Simulation summary

Task: estimate the r2SCAN result for Cd3Al on amorphous HfO2 (remark: a learned potential made the glass; this method failed a lab check: effective work function on HfO₂).
Answer: effective gate work function φm,eff 3.614 eV

Q: What does r2SCAN give for a crystalline CuIr gate on a-HfO₂ (remark: a learned potential made the glass; this method failed its lab check)?
A: The effective gate work function φm,eff is 4.919 eV.

Task: estimate the r2SCAN result for an AgGa gate on a-SiO₂ (remark: a learned potential made the glass).
Answer: effective gate work function φm,eff 4.102 eV, separated-electrode WF 4.287 eV and work of separation with slabs frozen at the interface geometry 0.064 J/m²

Q: What does r2SCAN give for a largely disordered Zr₃Pb gate on a-ZrO₂, with 4.5 interfacial O atoms per nm² (remark: a learned potential made the glass; this method failed its lab check)?
A: The effective gate work function φm,eff is 3.491 eV.

Task: estimate the r2SCAN result for crystalline NbZr on amorphous HfO2 with 4.5 O/nm² between them (remark: a learned potential made the glass; this method failed its lab check).
Answer: effective gate work function φm,eff 3.655 eV

Q: What does r2SCAN give for a crystalline Nb₃MoC₄ gate on a-HfO₂, with 4.5 interfacial O atoms per nm² (remark: a learned potential made the glass; this method failed its lab check)?
A: The effective gate work function φm,eff is 4.137 eV.

Q: What does r2SCAN give for largely disordered Ni3Hf on amorphous HfSiO4 with 7 O/nm² between them (remark: a learned potential made the glass; this method failed its lab check)?
A: The effective gate work function φm,eff is 4.491 eV.

Q: What does r2SCAN give for a HfTa gate on a-HfSiO₄ (remark: a learned potential made the glass; this method failed a lab check: effective work function on HfO₂)?
A: The effective gate work function φm,eff is 3.889 eV.

Q: What does r2SCAN give for a crystalline Ta₃MoC₄ gate on a-HfO₂, with 4.5 interfacial O atoms per nm² (remark: a learned potential made the glass; this method failed its lab check)?
A: The effective gate work function φm,eff is 5.435 eV.

Task: estimate the r2SCAN result for PtTa on amorphous ZrO2 (remark: a learned potential made the glass; this method failed a lab check: effective work function on HfO₂).
Answer: effective gate work function φm,eff 4.165 eV

Task: estimate the r2SCAN result for a largely disordered Au₃Ba gate on a-ZrO₂, with 7 interfacial O atoms per nm² (remark: a learned potential made the glass; this method failed its lab check).
Answer: effective gate work function φm,eff 5.566 eV

Q: What does r2SCAN give for a largely disordered CdRe gate on a-HfO₂, with 2 interfacial O atoms per nm² (remark: a learned potential made the glass; this method failed its lab check)?
A: The effective gate work function φm,eff is 4.282 eV.

Task: estimate the r2SCAN result for a CdMo gate on a-HfO₂ (remark: a learned potential made the glass; this method failed a lab check: effective work function on HfO₂).
Answer: effective gate work function φm,eff 3.817 eV

Task: estimate the r2SCAN result for a crystalline Ru gate on a-ZrO₂, with 4.5 interfacial O atoms per nm² (remark: a learned potential made the glass; this method failed its lab check).
Answer: effective gate work function φm,eff 5.002 eV

Q: What does r2SCAN give for a crystalline V₃TaC₄ gate on a-HfO₂, with 2 interfacial O atoms per nm² (remark: a learned potential made the glass; this method failed its lab check)?
A: The effective gate work function φm,eff is 4.995 eV.

Q: What does r2SCAN give for a CaGa gate on a-SiO₂ (remark: a learned potential made the glass)?
A: The effective gate work function φm,eff is 3.030 eV, the separated-electrode WF is 2.637 eV and the work of separation with slabs frozen at the interface geometry is 2.372 J/m².

Task: estimate the r2SCAN result for an OsRu gate on a-ZrO₂ (remark: a learned potential made the glass; this method failed a lab check: effective work function on HfO₂).
Answer: effective gate work function φm,eff 4.51 eV

Task: estimate the r2SCAN result for a Re₃Hf gate on a-ZrO₂ (remark: a learned potential made the glass; this method failed a lab check: effective work function on HfO₂).
Answer: effective gate work function φm,eff 3.87 eV

Q: What does r2SCAN give for a crystalline TaC gate on a-HfO₂ (remark: a learned potential made the glass; this method failed its lab check)?
A: The effective gate work function φm,eff is 3.866 eV.

Q: What does r2SCAN give for a crystalline Re₃Ru gate on a-HfO₂ (remark: a learned potential made the glass; this method failed its lab check)?
A: The effective gate work function φm,eff is 4.260 eV.

Task: estimate the r2SCAN result for a NbNi gate on a-ZrO₂ (remark: a learned potential made the glass; this method failed a lab check: effective work function on HfO₂).
Answer: effective gate work function φm,eff 4.012 eV

Task: estimate the r2SCAN result for a Zr₃In gate on a-ZrO₂ (remark: a learned potential made the glass; this method failed a lab check: effective work function on HfO₂).
Answer: effective gate work function φm,eff 3.709 eV

Q: What does r2SCAN give for a crystalline NiRu gate on a-ZrO₂, with 7 interfacial O atoms per nm² (remark: a learned potential made the glass; this method failed its lab check)?
A: The effective gate work function φm,eff is 5.331 eV.

Q: What does r2SCAN give for a largely disordered AlBa gate on a-HfO₂ (remark: a learned potential made the glass; this method failed its lab check)?
A: The effective gate work function φm,eff is 3.293 eV.

Task: estimate the r2SCAN result for a crystalline Zr₃MoC₄ gate on a-Al₂O₃, with 2 interfacial O atoms per nm² (remark: a learned potential made the glass; this method failed its lab check).
Answer: effective gate work function φm,eff 3.756 eV

Q: What does r2SCAN give for a largely disordered CuMg gate on a-HfO₂, with 7 interfacial O atoms per nm² (remark: a learned potential made the glass; this method failed its lab check)?
A: The effective gate work function φm,eff is 3.687 eV.

Q: What does r2SCAN give for an In₃Ni gate on a-Al₂O₃ (remark: a learned potential made the glass; this method failed a lab check: effective work function on HfO₂)?
A: The effective gate work function φm,eff is 4.03 eV.

Task: estimate the r2SCAN result for crystalline ReTa on amorphous Al2O3 with 4.5 O/nm² between them (remark: a learned potential made the glass; this method failed its lab check).
Answer: effective gate work function φm,eff 4.483 eV